Formula  Space group  System  Theory  Result
AlCr7O12  P3  -  the RPA on the spins' coupling (on r2SCAN+U's orbitals)  lead of parallel spins by the RPA -102 meV per magnetic atom
CaMn2F6  P42/mnm  -  the RPA on the spins' coupling (on r2SCAN+U's orbitals)  lead of parallel spins by the RPA -10 meV per magnetic atom
LiNiSnO4  Imma  u: 2.0  the RPA on the spins' coupling (on r2SCAN+U's orbitals)  lead of parallel spins by the RPA -6 meV per magnetic atom
LiMnFeO4  Imma  -  the RPA on the spins' coupling (on r2SCAN+U's orbitals)  lead of parallel spins by the RPA -35 meV per magnetic atom
MnSeO3  Pnma  -  the RPA on the spins' coupling (on r2SCAN+U's orbitals)  lead of parallel spins by the RPA -12 meV per magnetic atom; coupling across one anion by the RPA -2.1 meV